Simulation summary

According to r2SCAN+rVV10, Ge₂SSe [P2₁/m, #11] has a vibrational free energy at 50 K of 28 meV atom⁻¹, a vibrational free energy at 100 K of 24 meV atom⁻¹, a vibrational free energy at 200 K of 2 meV atom⁻¹, a vibrational free energy at 298 K of -31 meV atom⁻¹, a vibrational free energy at 600 K of -173 meV atom⁻¹ and a vibrational free energy at 1000 K of -422 meV atom⁻¹. According to r²SCAN, CuF₃ [Im3̄, #204] has a vibrational free energy at 50 K of 57 meV atom⁻¹, a vibrational free energy at 100 K of 55 meV atom⁻¹, a vibrational free energy at 200 K of 46 meV atom⁻¹, a vibrational free energy at 298 K of 28 meV atom⁻¹, a vibrational free energy at 600 K of -65 meV atom⁻¹ and a vibrational free energy at 1000 K of -246 meV atom⁻¹. At the r²SCAN level, Ba₂Cu₂F₂SSe [P4mm, #99] shows a vibrational free energy at 50 K of 26 meV atom⁻¹, a vibrational free energy at 100 K of 21 meV atom⁻¹, a vibrational free energy at 200 K of -2 meV atom⁻¹, a vibrational free energy at 298 K of -37 meV atom⁻¹, a vibrational free energy at 600 K of -185 meV atom⁻¹ and a vibrational free energy at 1000 K of -442 meV atom⁻¹. At the r²SCAN level, Cu₃K₂S₅U [Cmcm, #63] shows a vibrational free energy at 50 K of 30 meV atom⁻¹, a vibrational free energy at 100 K of 26 meV atom⁻¹, a vibrational free energy at 200 K of 6 meV atom⁻¹, a vibrational free energy at 298 K of -25 meV atom⁻¹, a vibrational free energy at 600 K of -162 meV atom⁻¹ and a vibrational free energy at 1000 K of -404 meV atom⁻¹. According to r²SCAN, IrNi₄ [I4/m, #87] has a vibrational free energy at 50 K of 35 meV atom⁻¹, a vibrational free energy at 100 K of 33 meV atom⁻¹, a vibrational free energy at 200 K of 17 meV atom⁻¹, a vibrational free energy at 298 K of -8 meV atom⁻¹, a vibrational free energy at 600 K of -129 meV atom⁻¹ and a vibrational free energy at 1000 K of -349 meV atom⁻¹. According to r²SCAN, AgInSe₂ [R3̄m, #166] has a vibrational free energy at 50 K of 17 meV atom⁻¹, a vibrational free energy at 100 K of 10 meV atom⁻¹, a vibrational free energy at 200 K of -20 meV atom⁻¹, a vibrational free energy at 298 K of -62 meV atom⁻¹, a vibrational free energy at 600 K of -235 meV atom⁻¹ and a vibrational free energy at 1000 K of -525 meV atom⁻¹. At the r2SCAN+rVV10 level, K2CuAs [Cmcm] shows a vibrational free energy at 50 K of 21 meV atom⁻¹, a vibrational free energy at 100 K of 15 meV atom⁻¹, a vibrational free energy at 200 K of -12 meV atom⁻¹, a vibrational free energy at 298 K of -50 meV atom⁻¹, a vibrational free energy at 600 K of -210 meV atom⁻¹ and a vibrational free energy at 1000 K of -484 meV atom⁻¹. At the r²SCAN level, EuHBr [P4/nmm] shows a vibrational free energy at 50 K of 64 meV atom⁻¹, a vibrational free energy at 100 K of 59 meV atom⁻¹, a vibrational free energy at 200 K of 38 meV atom⁻¹, a vibrational free energy at 298 K of 10 meV atom⁻¹, a vibrational free energy at 600 K of -114 meV atom⁻¹ and a vibrational free energy at 1000 K of -332 meV atom⁻¹. According to r2SCAN+rVV10, AlCrLa₃Se₇ [P1, #1] has a vibrational free energy at 50 K of 26 meV atom⁻¹, a vibrational free energy at 100 K of 21 meV atom⁻¹, a vibrational free energy at 200 K of -2 meV atom⁻¹, a vibrational free energy at 298 K of -37 meV atom⁻¹, a vibrational free energy at 600 K of -185 meV atom⁻¹ and a vibrational free energy at 1000 K of -442 meV atom⁻¹. According to r²SCAN, L12 Cu₃Pt has a vibrational free energy at 50 K of 29 meV atom⁻¹, a vibrational free energy at 100 K of 25 meV atom⁻¹, a vibrational free energy at 200 K of 5 meV atom⁻¹, a vibrational free energy at 298 K of -25 meV atom⁻¹, a vibrational free energy at 600 K of -162 meV atom⁻¹ and a vibrational free energy at 1000 K of -404 meV atom⁻¹. According to r²SCAN, BCu₂InSe₄ [I4̄, #82] has a vibrational free energy at 50 K of 35 meV atom⁻¹, a vibrational free energy at 100 K of 31 meV atom⁻¹, a vibrational free energy at 200 K of 11 meV atom⁻¹, a vibrational free energy at 298 K of -20 meV atom⁻¹, a vibrational free energy at 600 K of -154 meV atom⁻¹ and a vibrational free energy at 1000 K of -391 meV atom⁻¹. At the r²SCAN level, Cd3Al2Si3O12 [Ia-3d] shows a vibrational free energy at 50 K of 84 meV atom⁻¹, a vibrational free energy at 100 K of 83 meV atom⁻¹, a vibrational free energy at 200 K of 76 meV atom⁻¹, a vibrational free energy at 298 K of 63 meV atom⁻¹, a vibrational free energy at 600 K of -9 meV atom⁻¹ and a vibrational free energy at 1000 K of -157 meV atom⁻¹. According to r2SCAN+rVV10, Ba₃InS₆Y [R3̄c, #167] has a vibrational free energy at 50 K of 30 meV atom⁻¹, a vibrational free energy at 100 K of 25 meV atom⁻¹, a vibrational free energy at 200 K of 5 meV atom⁻¹, a vibrational free energy at 298 K of -26 meV atom⁻¹, a vibrational free energy at 600 K of -164 meV atom⁻¹ and a vibrational free energy at 1000 K of -407 meV atom⁻¹. According to r²SCAN, Ge₂Pd₂Y [I4/mmm, #139] has a vibrational free energy at 50 K of 25 meV atom⁻¹, a vibrational free energy at 100 K of 20 meV atom⁻¹, a vibrational free energy at 200 K of -3 meV atom⁻¹, a vibrational free energy at 298 K of -37 meV atom⁻¹, a vibrational free energy at 600 K of -186 meV atom⁻¹ and a vibrational free energy at 1000 K of -443 meV atom⁻¹. At the r²SCAN level, AlCrGa₂Se₆ [C2/c, #15] shows a vibrational free energy at 50 K of 31 meV atom⁻¹, a vibrational free energy at 100 K of 27 meV atom⁻¹, a vibrational free energy at 200 K of 7 meV atom⁻¹, a vibrational free energy at 298 K of -24 meV atom⁻¹, a vibrational free energy at 600 K of -160 meV atom⁻¹ and a vibrational free energy at 1000 K of -401 meV atom⁻¹. At the r2SCAN+rVV10 level, Ba₂OTe [P4/nmm, #129] shows a vibrational free energy at 50 K of 24 meV atom⁻¹, a vibrational free energy at 100 K of 17 meV atom⁻¹, a vibrational free energy at 200 K of -10 meV atom⁻¹, a vibrational free energy at 298 K of -48 meV atom⁻¹, a vibrational free energy at 600 K of -209 meV atom⁻¹ and a vibrational free energy at 1000 K of -481 meV atom⁻¹. At the r2SCAN+rVV10 level, GaPSSe₃ [P1, #1] shows a vibrational free energy at 50 K of 37 meV atom⁻¹, a vibrational free energy at 100 K of 33 meV atom⁻¹, a vibrational free energy at 200 K of 14 meV atom⁻¹, a vibrational free energy at 298 K of -16 meV atom⁻¹, a vibrational free energy at 600 K of -147 meV atom⁻¹ and a vibrational free energy at 1000 K of -380 meV atom⁻¹. At the r²SCAN level, Na₆O₅Pb [I4mm, #107] shows a vibrational free energy at 50 K of 48 meV atom⁻¹, a vibrational free energy at 100 K of 46 meV atom⁻¹, a vibrational free energy at 200 K of 34 meV atom⁻¹, a vibrational free energy at 298 K of 12 meV atom⁻¹, a vibrational free energy at 600 K of -92 meV atom⁻¹ and a vibrational free energy at 1000 K of -289 meV atom⁻¹. At the r2SCAN+rVV10 level, Ba₂BiCa₂OP [I4mm, #107] shows a vibrational free energy at 50 K of 28 meV atom⁻¹, a vibrational free energy at 100 K of 23 meV atom⁻¹, a vibrational free energy at 200 K of 0.0 meV atom⁻¹, a vibrational free energy at 298 K of -33 meV atom⁻¹, a vibrational free energy at 600 K of -179 meV atom⁻¹ and a vibrational free energy at 1000 K of -432 meV atom⁻¹. At the r²SCAN level, BaGeO₉Si₃ [P6̄c2, #188] shows a vibrational free energy at 50 K of 91 meV atom⁻¹, a vibrational free energy at 100 K of 90 meV atom⁻¹, a vibrational free energy at 200 K of 83 meV atom⁻¹, a vibrational free energy at 298 K of 69 meV atom⁻¹, a vibrational free energy at 600 K of -3 meV atom⁻¹ and a vibrational free energy at 1000 K of -149 meV atom⁻¹. At the r²SCAN level, B11 AgZr [P4/nmm, #129] shows a vibrational free energy at 50 K of 24 meV atom⁻¹, a vibrational free energy at 100 K of 19 meV atom⁻¹, a vibrational free energy at 200 K of -3 meV atom⁻¹, a vibrational free energy at 298 K of -38 meV atom⁻¹, a vibrational free energy at 600 K of -187 meV atom⁻¹ and a vibrational free energy at 1000 K of -444 meV atom⁻¹. According to r²SCAN, Gd₃O₃Sb [C2/m, #12] has a vibrational free energy at 50 K of 41 meV atom⁻¹, a vibrational free energy at 100 K of 38 meV atom⁻¹, a vibrational free energy at 200 K of 20 meV atom⁻¹, a vibrational free energy at 298 K of -6 meV atom⁻¹, a vibrational free energy at 600 K of -129 meV atom⁻¹ and a vibrational free energy at 1000 K of -350 meV atom⁻¹. At the r²SCAN level, AsBe₂P₃Si₂ [C2, #5] shows a vibrational free energy at 50 K of 67 meV atom⁻¹, a vibrational free energy at 100 K of 66 meV atom⁻¹, a vibrational free energy at 200 K of 59 meV atom⁻¹, a vibrational free energy at 298 K of 44 meV atom⁻¹, a vibrational free energy at 600 K of -37 meV atom⁻¹ and a vibrational free energy at 1000 K of -199 meV atom⁻¹. According to r2SCAN+rVV10, GaPSe2S2 [P1] has a vibrational free energy at 50 K of 41 meV atom⁻¹, a vibrational free energy at 100 K of 38 meV atom⁻¹, a vibrational free energy at 200 K of 20 meV atom⁻¹, a vibrational free energy at 298 K of -7 meV atom⁻¹, a vibrational free energy at 600 K of -131 meV atom⁻¹ and a vibrational free energy at 1000 K of -353 meV atom⁻¹.